Calculated properties

## Ba2InO3F in P4/nmm, no. 129
r2SCAN results
crystallographic density D_x: 6.24 g/cm3
formation energy with respect to competing phases: -20 meV atom⁻¹
cohesion energy: 5.08 eV per atom

## Zr-W-Al compound ZrW8Al in R-3m, no. 166, no spin
PBE results
crystallographic density D_x: 16.03 g/cm3
cohesion energy: 7.65 eV per atom
density of states at the Fermi energy: 0.71 per eV per atom

## SiH3 in P21/c, no. 14
r²SCAN+D3 results
crystallographic density D_x: 0.99 g/cm3
formation energy with respect to competing phases: 25 meV atom⁻¹

## Li2MgS2 in P3m1
r2SCAN results
crystallographic density D_x: 1.92 g/cm3
formation energy with respect to competing phases: 59 meV atom⁻¹
cohesion energy: 3.67 eV per atom

## aluminum rhodium selenide (AlRhSe3) in Pna21, no. 33
r2SCAN results
crystallographic density D_x: 6.36 g/cm3
formation energy with respect to competing phases: 79 meV atom⁻¹
cohesion energy: 4.01 eV per atom

## matlockite-type SrClF
r2SCAN results
crystallographic density D_x: 3.97 g/cm3
formation energy with respect to competing phases: -57 meV atom⁻¹
cohesion energy: 4.93 eV per atom

## LiSrPo3 in Cmcm, no. 63
PBEsol results
crystallographic density D_x: 7.53 g/cm3
density of states at the Fermi energy: 0.15 per eV per atom

## monoclinic NiP2 in C2/c
r2SCAN results
crystallographic density D_x: 4.55 g/cm3
cohesion energy: 4.22 eV per atom
observed: density = 4.62 g/cm³

## tantalum tungsten telluride (TaWTe) in P4/nmm, no. 129
r²SCAN+rVV10 results
crystallographic density D_x: 13.21 g/cm3
formation energy with respect to competing phases: 215 meV atom⁻¹
cohesion energy: 6.47 eV per atom
density of states at the Fermi energy: 0.47 per eV per atom

## yttrium cadmium fluoride (YCdF5) in C2/c, no. 15
r2SCAN results
crystallographic density D_x: 5.64 g/cm3
formation energy with respect to competing phases: 77 meV atom⁻¹
cohesion energy: 4.92 eV per atom

## Tb-Rh-In compound TbRhIn in P-62m, no. 189
PBE results
crystallographic density D_x: 9.66 g/cm3
density of states at the Fermi energy: 0.67 per eV per atom

## CuTh2PN2 in P63/mmc
r2SCAN results
crystallographic density D_x: 9.28 g/cm3
cohesion energy: 6.40 eV per atom

## HfPd2Ag in I4/mmm
r2SCAN results
crystallographic density D_x: 12.61 g/cm3
formation energy with respect to competing phases: 49 meV atom⁻¹
cohesion energy: 4.94 eV per atom
density of states at the Fermi energy: 0.37 per eV per atom

## MoBr2F in C2/m, no. 12
rev-vdW-DF2 results
crystallographic density D_x: 4.98 g/cm3
formation energy with respect to competing phases: 45 meV atom⁻¹

## protactinium iron phosphide (PaFe4P12) in Im-3, no. 204
r2SCAN results
crystallographic density D_x: 5.88 g/cm3
formation energy with respect to competing phases: -17 meV atom⁻¹
cohesion energy: 4.42 eV per atom

## orthorhombic perovskite CaCoO3 in Pnma, no. 62
r2SCAN results
crystallographic density D_x: 4.63 g/cm3
formation energy with respect to competing phases: 67 meV atom⁻¹
cohesion energy: 5.03 eV per atom
density of states at the Fermi energy: 0.22 per eV per atom

## Ba-Ir-Zn compound Ba13Ir2Zn4 in Immm, no. 71
r2SCAN results
crystallographic density D_x: 4.58 g/cm3
cohesion energy: 2.56 eV per atom
density of states at the Fermi energy: 0.70 per eV per atom

## lithium mercury vanadium oxide (LiHgVO4) in Ima2, no. 46
r2SCAN results
crystallographic density D_x: 6.22 g/cm3
formation energy with respect to competing phases: 37 meV atom⁻¹
cohesion energy: 4.48 eV per atom

## barium palladium telluride (Ba2PdTe) in R-3m, no. 166
r²SCAN+rVV10 results
crystallographic density D_x: 5.50 g/cm3
cohesion energy: 4.06 eV per atom

## SrZnSi2O6 in C2/c, no. 15
PBE results
crystallographic density D_x: 4.19 g/cm3
formation energy with respect to competing phases: 51 meV atom⁻¹
cohesion energy: 5.65 eV per atom

## NaNbO2F2 in P21/c, no. 14
r2SCAN results
crystallographic density D_x: 3.88 g/cm3
formation energy with respect to competing phases: -28 meV atom⁻¹
cohesion energy: 5.58 eV per atom

## Na2PdO2 in Immm
r²SCAN+rVV10 results
crystallographic density D_x: 4.62 g/cm3
formation energy with respect to competing phases: -60 meV atom⁻¹
cohesion energy: 3.73 eV per atom
observed: Na2PdO2 (orthorhombic): density = 4.6 g/cm³ (X-ray density, X-ray diffraction)

## zirconium vanadium carbide (ZrVC2) in R3m, no. 160
r2SCAN results
crystallographic density D_x: 4.995 g/cm3
average nearest-neighbor distance: 1.988 Å
unit-cell edge length a: 3.398 Å
length of lattice vector c: 16.57 Å
mean distance d_avg of the 4 nearest atoms from the V site: 1.990 Å

## RbPrS2 in R-3m
r²SCAN+rVV10 results
crystallographic density D_x: 4.08 g/cm3
formation energy with respect to competing phases: -154 meV atom⁻¹

## B1 PbSe
PBEsol results
crystallographic density D_x: 8.384 g/cm3
average nearest-neighbor distance: 3.049 Å
unit-cell edge length a: 6.098 Å
mean distance d_avg of the 6 nearest atoms from the Pb site: 3.049 Å
observed: density = 8.26 g/cm³ (rock salt), a = 6.12 Å (rock-salt, 300 K)

## Ca2CuO2Br2 in I4/mmm, no. 139
r²SCAN+rVV10 results
crystallographic density D_x: 4.38 g/cm3
formation energy with respect to competing phases: -17 meV atom⁻¹
cohesion energy: 4.66 eV per atom

## lithium scandium sulfide (LiScS2) in Cm, no. 8, no spin
r2SCAN results
crystallographic density D_x: 2.68 g/cm3
cohesion energy: 4.84 eV per atom

## GeAs2Te4 in I4/mmm, no. 139
r2SCAN results
crystallographic density D_x: 6.24 g/cm3
formation energy with respect to competing phases: 160 meV atom⁻¹
cohesion energy: 2.54 eV per atom
density of states at the Fermi energy: 0.43 per eV per atom
observed: GeAs2Te4 (trigonal, R-3m): density = 6.26 g/cm³ (X-ray density)

## potassium tungsten selenide (KW3Se9) in P1, no. 1
r²SCAN+rVV10 results
crystallographic density D_x: 6.83 g/cm3
cohesion energy: 4.43 eV per atom
density of states at the Fermi energy: 0.065 per eV per atom

## tantalum antimonide (Ta3Sb2) in R-3m, no. 166
r2SCAN results
crystallographic density D_x: 12.35 g/cm3
formation energy with respect to competing phases: 108 meV atom⁻¹
cohesion energy: 5.88 eV per atom
density of states at the Fermi energy: 0.56 per eV per atom

## α-CuAlCl4
rev-vdW-DF2 results
crystallographic density D_x: 2.70 g/cm3

## rubidium copper indium iodide (Rb2CuInI6) in P1, no. 1
r²SCAN+rVV10 results
crystallographic density D_x: 4.76 g/cm3
formation energy with respect to competing phases: 41 meV atom⁻¹
cohesion energy: 2.65 eV per atom